Computed values

| formula | space group | method | remark | result | experiment |
|---|---|---|---|---|---|
| hexagonal Ga₂(HPO₃)₃ | P6₃/m, no. 176 | r2SCAN | - | ρ_calc 3.18 g cm⁻³; energy above the convex hull of competing phases -9 meV/atom; cohesion energy 4.69 eV atom⁻¹ | - |
| monoclinic LaIn₃S₆ | P2₁/m, no. 11 | r2SCAN+rVV10 | - | ρ_calc 5.03 g cm⁻³; energy above the convex hull of competing phases 18 meV/atom; cohesion energy 4.25 eV atom⁻¹ | LaIn3S6 (orthorhombic, Pbam): density 4.1 g/cm³ (directly measured density) |
| amorphous Ge35Ga10Si8Te47 | - | a learned potential | - | volumetric mass density 5.057 g cm⁻³; number density 32.191 atoms/nm³; MCN 3.205 | - |
| tetragonal PdPt₅ | P4/mmm, no. 123 | r2SCAN | - | ρ_calc 19.65 g cm⁻³; energy above the convex hull of competing phases 13 meV/atom; cohesion energy 5.42 eV atom⁻¹; density of states at the Fermi level 1.68 per eV per atom | - |
| amorphous Sb₃₂Te₆₂Se₆ | - | r2SCAN+rVV10 | a learned potential made the glass | volumetric mass density 5.816 g cm⁻³; Young's modulus (Y) 21.166 GPa; average coordination number Z 2.610; average distance between bonded atoms 2.869 Å; formation energy per atom (E_form) 0.003 eV atom⁻¹ | - |
| orthorhombic CaIrSn₂ | Cmcm, no. 63 | r2SCAN | - | ρ_calc 8.77 g cm⁻³; energy above the convex hull of competing phases -47 meV/atom; cohesion energy 4.56 eV atom⁻¹; density of states at the Fermi level 0.35 per eV per atom | - |
| amorphous Sn58Zn27W15 oxide | - | r2SCAN+rVV10 | a learned potential made the glass | density d 6.48 g cm⁻³ | - |
| rhombohedral CuZr₂N₃ | R3̄m, no. 166 | r2SCAN | - | ρ_calc 6.02 g cm⁻³; energy above the convex hull of competing phases 35 meV/atom; cohesion energy 6.30 eV atom⁻¹ | - |
| amorphous Fe₅₀Co₃₁W₉B₁₀ | - | r2SCAN | a learned potential made the glass; some cells are partly ordered | density d 9.31 g cm⁻³ | - |
| amorphous As₉Sb₁₉Se₇₂ | - | r2SCAN+rVV10 | a learned potential made the glass | density d 4.79 g cm⁻³ | - |
| Sr9Sn3N2 | P-3m1 | HSE06 | - | ρ_calc 4.43 g cm⁻³; energy above the convex hull of competing phases -14 meV/atom | - |
| Cr5B4 | Cmcm | r2SCAN | - | ρ_calc 6.31 g cm⁻³; energy above the convex hull of competing phases 134 meV/atom; cohesion energy 4.93 eV atom⁻¹; density of states at the Fermi level 0.49 per eV per atom | - |
| monoclinic Au₄Sn | C2/m, no. 12 | r2SCAN | - | ρ_calc 16.1 g cm⁻³ | - |
| rhombohedral Cd₅SSe₃Te | R3m, no. 160 | r2SCAN | - | ρ_calc 5.430 g cm⁻³; average distance from each atom to its closest neighbor 2.641 Å; unit cell dimension a 4.359 Å; lattice parameter c 53.46 Å; Cd-site bond length averaged over the 4 nearest neighbours 2.673 Å | - |
| amorphous (HfO₂)₀.₈₈₉(La₂O₃)₀.₁₁₁ | - | r2SCAN+rVV10 | a learned potential made the glass | density d 8.65 g cm⁻³ | - |
| orthorhombic ScFe₂Si₂ | Pbcm, no. 57 | r2SCAN | - | ρ_calc 5.37 g cm⁻³; energy above the convex hull of competing phases -45 meV/atom; cohesion energy 5.11 eV atom⁻¹ | - |
| monoclinic MgFe₄O₅ | C2/m, no. 12 | r2SCAN+U | - | ρ_calc 5.40 g cm⁻³; energy above the convex hull of competing phases 25 meV/atom | - |
| monoclinic AgScSO₅ | C2/c, no. 15 | r2SCAN | - | ρ_calc 4.212 g cm⁻³; average distance from each atom to its closest neighbor 1.688 Å; unit cell dimension a 7.188 Å; b-axis lattice constant 8.735 Å; lattice parameter c 7.456 Å; conventional unit-cell parameter β 116.8 degrees | - |
| monoclinic K₂NiO₃ | C2/c, no. 15 | r2SCAN | - | ρ_calc 3.45 g cm⁻³; energy above the convex hull of competing phases 37 meV/atom; cohesion energy 3.74 eV atom⁻¹ | - |
| orthorhombic La₁₁Ir₄In₉ | Cmmm, no. 65 | r2SCAN | - | ρ_calc 8.25 g cm⁻³; energy above the convex hull of competing phases -22 meV/atom; cohesion energy 4.64 eV atom⁻¹; density of states at the Fermi level 0.67 per eV per atom | - |
| tetragonal AgPb₂Zn₂V₃O₁₂ | I4₁/acd, no. 142 | r2SCAN+U | - | ρ_calc 6.40 g cm⁻³; energy above the convex hull of competing phases 3 meV/atom | - |
| cubic ScCu₃ | Pm3̄m, no. 221 | r2SCAN | - | ρ_calc 6.85 g cm⁻³; energy above the convex hull of competing phases 208 meV/atom; cohesion energy 3.95 eV atom⁻¹; density of states at the Fermi level 0.61 per eV per atom | - |
| amorphous Si₀.₉₄Y₀.₀₆O₀.₈₂₆N₀.₇₆₃ | - | r2SCAN+rVV10 | a learned potential made the glass | density d 2.90 g cm⁻³ | - |
| LaMnNiSi2 | P4/nmm | r2SCAN | - | ρ_calc 5.89 g cm⁻³; energy above the convex hull of competing phases -12 meV/atom; cohesion energy 4.95 eV atom⁻¹; density of states at the Fermi level 0.46 per eV per atom | - |
| amorphous (Ta₂O₅)₀.₆(HfO₂)₀.₁₁₂(TeO₂)₀.₂₈₈ | - | r2SCAN+rVV10 | a learned potential made the glass | volumetric mass density 7.419 g cm⁻³; Young's modulus (Y) 89.815 GPa; mean cation coordination number 5.443; average distance between bonded atoms 1.976 Å; formation energy per atom (E_form) -2.757 eV atom⁻¹ | - |
| Mg2NbN3 | C2/c | r2SCAN | - | ρ_calc 4.88 g cm⁻³; energy above the convex hull of competing phases 17 meV/atom; cohesion energy 5.26 eV atom⁻¹ | - |
| amorphous Fe₉₀Nb₅Ta₅ | - | r2SCAN | a learned potential made the glass; some cells are partly ordered | density d 8.41 g cm⁻³ | - |
| tetragonal La₈Ir₅Ag | I4̄, no. 82 | r2SCAN | - | ρ_calc 9.67 g cm⁻³; energy above the convex hull of competing phases 9 meV/atom; cohesion energy 5.69 eV atom⁻¹; density of states at the Fermi level 0.27 per eV per atom | - |
| orthorhombic BaNiF₄ | Cmc2₁, no. 36 | r2SCAN+U | - | ρ_calc 5.16 g cm⁻³; energy above the convex hull of competing phases 2 meV/atom | - |
| amorphous Hf₀.₆La₀.₄O₁.₃₇₇N₀.₂₈₂ | - | r2SCAN+rVV10 | a learned potential made the glass | density d 8.24 g cm⁻³ | - |
| monoclinic Sb₂SiS₅ | Cc, no. 9 | r2SCAN+rVV10 | - | ρ_calc 3.22 g cm⁻³; energy above the convex hull of competing phases 101 meV/atom; cohesion energy 3.60 eV atom⁻¹ | - |
| orthorhombic Li₃Mn₄CuP₄ | Pccm, no. 49 | r2SCAN | - | ρ_calc 3.76 g cm⁻³; energy above the convex hull of competing phases 13 meV/atom; cohesion energy 3.58 eV atom⁻¹ | - |